Computed values

Within DFT (r2SCAN), the (11-1) face of TiW2O6 in P21/c is found to have a r2SCAN E_ads(CH4, molecular) of -0.57 eV.
Within DFT (r2SCAN), the (001) face of C54-TiSi2 is found to have a r2SCAN E_ads(CH4, molecular) of -0.21 eV.
The (010) face of Cu2CdSiSe3S in Cm was studied in DFT (r2SCAN), where its r2SCAN E_ads(CH4, molecular) equals -0.14 eV.
The (110) face of ScIrTe in F-43m was studied in DFT (r2SCAN), where its r2SCAN E_ads(CH4, molecular) equals -0.21 eV.
The (100) face of GaCr4Se8 in F-43m was studied in DFT (r2SCAN), where its r2SCAN E_ads(CH4, molecular) equals -0.06 eV.